Computed values

## orthorhombic Ga₂GeO₅ [Cmcm, No. 63], conduction electrons
r2SCAN + spin-orbit coupling results
Seebeck coefficient at 900 K (doping 1e+18 per cm³): -474 μV/K
Seebeck coefficient at 900 K (doping 1e+19 per cm³): -280 μV/K
Seebeck coefficient at 900 K (doping 1e+20 per cm³): -112 μV/K

## SrCaHf2O6 [Imm2], electrons
r2SCAN + spin-orbit coupling results
Seebeck coefficient at 900 K (doping 1e+18 per cm³): -620 μV/K
Seebeck coefficient at 900 K (doping 1e+19 per cm³): -422 μV/K
Seebeck coefficient at 900 K (doping 1e+20 per cm³): -234 μV/K
Seebeck coefficient at 900 K (doping 1e+21 per cm³): -108 μV/K

## tetragonal Cd₂GeSiP₄ [I4̄, No. 82], conduction electrons
HSE06 + spin-orbit coupling results
Seebeck coefficient at 900 K (doping 1e+18 per cm³): -670 μV/K
Seebeck coefficient at 900 K (doping 1e+19 per cm³): -472 μV/K
Seebeck coefficient at 900 K (doping 1e+20 per cm³): -280 μV/K
Seebeck coefficient at 900 K (doping 1e+21 per cm³): -117 μV/K

## monoclinic Ga₄Y₂Sr₆O₁₅ [C2, No. 5], holes in the valence band
HSE06 + spin-orbit coupling results
remark: The holes are so heavy that they may hop rather than move in bands, which the calculation assumes
Seebeck coefficient at 900 K (doping 1e+18 per cm³): 864 μV/K
Seebeck coefficient at 900 K (doping 1e+19 per cm³): 666 μV/K
Seebeck coefficient at 900 K (doping 1e+20 per cm³): 468 μV/K
Seebeck coefficient at 900 K (doping 1e+21 per cm³): 270 μV/K

## Na2UF8 [I4/mmm], holes
HSE06 + spin-orbit coupling results
remark: The holes are so heavy that they may hop rather than move in bands, which the calculation assumes
Seebeck coefficient at 900 K (doping 1e+18 per cm³): 848 μV/K
Seebeck coefficient at 900 K (doping 1e+19 per cm³): 650 μV/K
Seebeck coefficient at 900 K (doping 1e+20 per cm³): 452 μV/K
Seebeck coefficient at 900 K (doping 1e+21 per cm³): 257 μV/K

## orthorhombic MgSr₂P₂ [Cmc2₁, No. 36], holes in the valence band
HSE06 + spin-orbit coupling results
Seebeck coefficient at 900 K (doping 1e+18 per cm³): 708 μV/K
Seebeck coefficient at 900 K (doping 1e+19 per cm³): 510 μV/K
Seebeck coefficient at 900 K (doping 1e+20 per cm³): 317 μV/K
Seebeck coefficient at 900 K (doping 1e+21 per cm³): 143 μV/K

## Sr2Zn2O2TeS [P3m1], electrons
HSE06 + spin-orbit coupling results
Seebeck coefficient at 900 K (doping 1e+18 per cm³): -494 μV/K
Seebeck coefficient at 900 K (doping 1e+19 per cm³): -299 μV/K
Seebeck coefficient at 900 K (doping 1e+20 per cm³): -123 μV/K

## tetragonal Ag₂SrO₄ [I4₁/a, No. 88], conduction electrons
HSE06 + spin-orbit coupling results
Seebeck coefficient at 900 K (doping 1e+18 per cm³): -745 μV/K
Seebeck coefficient at 900 K (doping 1e+19 per cm³): -546 μV/K
Seebeck coefficient at 900 K (doping 1e+20 per cm³): -349 μV/K
Seebeck coefficient at 900 K (doping 1e+21 per cm³): -156 μV/K

## alpha-W₂YKO₈, conduction electrons
HSE06 + spin-orbit coupling results
Seebeck coefficient at 900 K (doping 1e+18 per cm³): -801 μV/K
Seebeck coefficient at 900 K (doping 1e+19 per cm³): -602 μV/K
Seebeck coefficient at 900 K (doping 1e+20 per cm³): -404 μV/K
Seebeck coefficient at 900 K (doping 1e+21 per cm³): -204 μV/K

## monoclinic TlSbP₂S₆ [P2₁, No. 4], holes in the valence band
r2SCAN + spin-orbit coupling results
Seebeck coefficient at 900 K (doping 1e+18 per cm³): 750 μV/K
Seebeck coefficient at 900 K (doping 1e+19 per cm³): 552 μV/K
Seebeck coefficient at 900 K (doping 1e+20 per cm³): 353 μV/K
Seebeck coefficient at 900 K (doping 1e+21 per cm³): 151 μV/K

## triclinic TeSO₅ [P1̄, No. 2], holes in the valence band
r2SCAN + spin-orbit coupling results
remark: The holes are so heavy that they may hop rather than move in bands, which the calculation assumes
Seebeck coefficient at 900 K (doping 1e+18 per cm³): 803 μV/K
Seebeck coefficient at 900 K (doping 1e+19 per cm³): 605 μV/K
Seebeck coefficient at 900 K (doping 1e+20 per cm³): 407 μV/K
Seebeck coefficient at 900 K (doping 1e+21 per cm³): 212 μV/K

## monoclinic CdMg₂Se₃ [Cc, No. 9], holes in the valence band
r2SCAN + spin-orbit coupling results
Seebeck coefficient at 900 K (doping 1e+18 per cm³): 734 μV/K
Seebeck coefficient at 900 K (doping 1e+19 per cm³): 536 μV/K
Seebeck coefficient at 900 K (doping 1e+20 per cm³): 339 μV/K
Seebeck coefficient at 900 K (doping 1e+21 per cm³): 156 μV/K

## rhombohedral ThNF [R3̄m, No. 166], holes in the valence band
r2SCAN + spin-orbit coupling results
Seebeck coefficient at 900 K (doping 1e+18 per cm³): 738 μV/K
Seebeck coefficient at 900 K (doping 1e+19 per cm³): 540 μV/K
Seebeck coefficient at 900 K (doping 1e+20 per cm³): 341 μV/K
Seebeck coefficient at 900 K (doping 1e+21 per cm³): 146 μV/K

## orthorhombic MgLa₂BaO₅ [Immm, No. 71], holes in the valence band
r2SCAN + spin-orbit coupling results
Seebeck coefficient at 900 K (doping 1e+18 per cm³): 830 μV/K
Seebeck coefficient at 900 K (doping 1e+19 per cm³): 632 μV/K
Seebeck coefficient at 900 K (doping 1e+20 per cm³): 433 μV/K
Seebeck coefficient at 900 K (doping 1e+21 per cm³): 236 μV/K

## orthorhombic Sr₂SiO₄, holes in the valence band
r2SCAN + spin-orbit coupling results
Seebeck coefficient at 900 K (doping 1e+18 per cm³): 823 μV/K
Seebeck coefficient at 900 K (doping 1e+19 per cm³): 625 μV/K
Seebeck coefficient at 900 K (doping 1e+20 per cm³): 427 μV/K
Seebeck coefficient at 900 K (doping 1e+21 per cm³): 233 μV/K

## monoclinic Mg₂AsPO₇ [Cm, No. 8], holes in the valence band
HSE06 + spin-orbit coupling results
Seebeck coefficient at 900 K (doping 1e+18 per cm³): 805 μV/K
Seebeck coefficient at 900 K (doping 1e+19 per cm³): 606 μV/K
Seebeck coefficient at 900 K (doping 1e+20 per cm³): 408 μV/K
Seebeck coefficient at 900 K (doping 1e+21 per cm³): 214 μV/K

## alpha-AlLiH₄ [P2₁/c, No. 14], conduction electrons
HSE06 + spin-orbit coupling results
Seebeck coefficient at 900 K (doping 1e+18 per cm³): -711 μV/K
Seebeck coefficient at 900 K (doping 1e+19 per cm³): -513 μV/K
Seebeck coefficient at 900 K (doping 1e+20 per cm³): -320 μV/K
Seebeck coefficient at 900 K (doping 1e+21 per cm³): -153 μV/K

## tetragonal CdCu₂GeS₄ [I4̄2m, No. 121], holes in the valence band
r2SCAN + spin-orbit coupling results
remark: The undoped crystal's own electrons and holes change the coefficient by 10 μV/K or more up to 10¹⁹ per cm³ at 900 K, and the second set's often at heavier doping and lower temperature too. Those values hang on the gap, and on giving electrons and holes the same relaxation time. r2SCAN usually makes a gap too narrow. HSE06 gives these bands a gap of 1.60 eV
Seebeck coefficient at 900 K (doping 1e+18 per cm³): 61 μV/K
Seebeck coefficient at 900 K (doping 1e+19 per cm³): 547 μV/K
Seebeck coefficient at 900 K (doping 1e+20 per cm³): 374 μV/K
Seebeck coefficient at 900 K (doping 1e+21 per cm³): 188 μV/K

## hexagonal GaYO₃ [P6₃cm, No. 185], holes in the valence band
r2SCAN + spin-orbit coupling results
Seebeck coefficient at 900 K (doping 1e+18 per cm³): 892 μV/K
Seebeck coefficient at 900 K (doping 1e+19 per cm³): 693 μV/K
Seebeck coefficient at 900 K (doping 1e+20 per cm³): 495 μV/K
Seebeck coefficient at 900 K (doping 1e+21 per cm³): 296 μV/K

## TiAs2O7 [C2/c], electrons
HSE06 + spin-orbit coupling results
Seebeck coefficient at 900 K (doping 1e+18 per cm³): -774 μV/K
Seebeck coefficient at 900 K (doping 1e+19 per cm³): -575 μV/K
Seebeck coefficient at 900 K (doping 1e+20 per cm³): -378 μV/K
Seebeck coefficient at 900 K (doping 1e+21 per cm³): -190 μV/K

## chalcopyrite CuAlS2 [I-42d], electrons
HSE06 + spin-orbit coupling results
Seebeck coefficient at 900 K (doping 1e+18 per cm³): -625 μV/K
Seebeck coefficient at 900 K (doping 1e+19 per cm³): -428 μV/K
Seebeck coefficient at 900 K (doping 1e+20 per cm³): -242 μV/K
Seebeck coefficient at 900 K (doping 1e+21 per cm³): -95 μV/K

## monoclinic InAs₃O₉ [Cc, No. 9], holes in the valence band
HSE06 + spin-orbit coupling results
Seebeck coefficient at 900 K (doping 1e+18 per cm³): 780 μV/K
Seebeck coefficient at 900 K (doping 1e+19 per cm³): 582 μV/K
Seebeck coefficient at 900 K (doping 1e+20 per cm³): 384 μV/K
Seebeck coefficient at 900 K (doping 1e+21 per cm³): 188 μV/K

## cubic Zn₂V₃N [P4₁32, No. 213], conduction electrons
r2SCAN + spin-orbit coupling results
remark: The undoped crystal's own electrons and holes change the coefficient by 10 μV/K or more up to 10²¹ per cm³ at 300 K, up to 10²¹ at 600 K and up to 10²¹ at 900 K, and the second set's often at heavier doping and lower temperature too. Those values, of which some even have their sign reversed, hang on the overlap, and on giving electrons and holes the same relaxation time. r2SCAN can close a real gap. HSE06 gives these bands no gap
Seebeck coefficient at 900 K (doping 1e+18 per cm³): 1 μV/K
Seebeck coefficient at 900 K (doping 1e+19 per cm³): 1 μV/K
Seebeck coefficient at 900 K (doping 1e+20 per cm³): -1 μV/K
Seebeck coefficient at 900 K (doping 1e+21 per cm³): -13 μV/K

## HgCd4S5 [R3m], holes
HSE06 + spin-orbit coupling results
Seebeck coefficient at 900 K (doping 1e+18 per cm³): 667 μV/K
Seebeck coefficient at 900 K (doping 1e+19 per cm³): 469 μV/K
Seebeck coefficient at 900 K (doping 1e+20 per cm³): 273 μV/K
Seebeck coefficient at 900 K (doping 1e+21 per cm³): 109 μV/K

## Bi4As2S3 [P-3m1], holes
r2SCAN + spin-orbit coupling results
remark: The undoped crystal's own electrons and holes change the coefficient by 10 μV/K or more up to 10¹⁹ per cm³ at 300 K, up to 10²⁰ at 600 K and up to 10²⁰ at 900 K, and the second set's often at heavier doping and lower temperature too. Those values hang on the gap, and on giving electrons and holes the same relaxation time. r2SCAN usually makes a gap too narrow. HSE06 gives these bands a gap of 0.10 eV
Seebeck coefficient at 900 K (doping 1e+21 per cm³): 150 μV/K

## chalcopyrite CuInSe2 [I-42d], holes
r2SCAN + spin-orbit coupling results
remark: The undoped crystal's own electrons and holes change the coefficient by 10 μV/K or more up to 10¹⁹ per cm³ at 300 K, up to 10²⁰ at 600 K and up to 10²⁰ at 900 K, and the second set's often at heavier doping and lower temperature too. Those values, of which some even have their sign reversed, hang on the gap, and on giving electrons and holes the same relaxation time. r2SCAN can close a real gap
Seebeck coefficient at 900 K (doping 1e+18 per cm³): -54 μV/K
Seebeck coefficient at 900 K (doping 1e+19 per cm³): -15 μV/K
Seebeck coefficient at 900 K (doping 1e+20 per cm³): 233 μV/K
Seebeck coefficient at 900 K (doping 1e+21 per cm³): 158 μV/K

## tetragonal PaNa₃F₈ [I4/mmm, No. 139], conduction electrons
HSE06 + spin-orbit coupling results
remark: The electrons are so heavy that they may hop rather than move in bands, which the calculation assumes
Seebeck coefficient at 900 K (doping 1e+18 per cm³): -872 μV/K
Seebeck coefficient at 900 K (doping 1e+19 per cm³): -673 μV/K
Seebeck coefficient at 900 K (doping 1e+20 per cm³): -475 μV/K
Seebeck coefficient at 900 K (doping 1e+21 per cm³): -274 μV/K

## monoclinic SnSi₂O₆ [C2/c, No. 15], holes in the valence band
HSE06 + spin-orbit coupling results
Seebeck coefficient at 900 K (doping 1e+18 per cm³): 833 μV/K
Seebeck coefficient at 900 K (doping 1e+19 per cm³): 634 μV/K
Seebeck coefficient at 900 K (doping 1e+20 per cm³): 436 μV/K
Seebeck coefficient at 900 K (doping 1e+21 per cm³): 237 μV/K

## cubic GaIrLi₂ [F4̄3m, No. 216], conduction electrons
r2SCAN + spin-orbit coupling results
remark: The undoped crystal's own electrons and holes change the coefficient by 10 μV/K or more up to 10²¹ per cm³ at 300 K, up to 10²¹ at 600 K and up to 10²¹ at 900 K, and the second set's often at heavier doping and lower temperature too. Those values hang on the overlap, and on giving electrons and holes the same relaxation time. HSE06 gives these bands no gap
Seebeck coefficient at 900 K (doping 1e+18 per cm³): -13 μV/K
Seebeck coefficient at 900 K (doping 1e+19 per cm³): -13 μV/K
Seebeck coefficient at 900 K (doping 1e+20 per cm³): -13 μV/K
Seebeck coefficient at 900 K (doping 1e+21 per cm³): -12 μV/K

## triclinic BaAs₂F₁₂ [P1, No. 1], conduction electrons
r2SCAN + spin-orbit coupling results
Seebeck coefficient at 900 K (doping 1e+18 per cm³): -629 μV/K
Seebeck coefficient at 900 K (doping 1e+19 per cm³): -431 μV/K
Seebeck coefficient at 900 K (doping 1e+20 per cm³): -238 μV/K
Seebeck coefficient at 900 K (doping 1e+21 per cm³): -75 μV/K

## orthorhombic Cd₂HgTe₃ [Cmc2₁, No. 36], conduction electrons
r2SCAN + spin-orbit coupling results
remark: The undoped crystal's own electrons and holes change the coefficient by 10 μV/K or more up to 10¹⁸ per cm³ at 900 K, and the second set's often at heavier doping and lower temperature too. Those values hang on the gap, and on giving electrons and holes the same relaxation time. r2SCAN usually makes a gap too narrow. HSE06 gives these bands a gap of 0.76 eV
Seebeck coefficient at 900 K (doping 1e+18 per cm³): -233 μV/K
Seebeck coefficient at 900 K (doping 1e+19 per cm³): -132 μV/K

## tetragonal PtSe [P4₂/mmc, No. 131], holes in the valence band
HSE06 + spin-orbit coupling results
Seebeck coefficient at 900 K (doping 1e+18 per cm³): 677 μV/K
Seebeck coefficient at 900 K (doping 1e+19 per cm³): 553 μV/K
Seebeck coefficient at 900 K (doping 1e+20 per cm³): 357 μV/K
Seebeck coefficient at 900 K (doping 1e+21 per cm³): 176 μV/K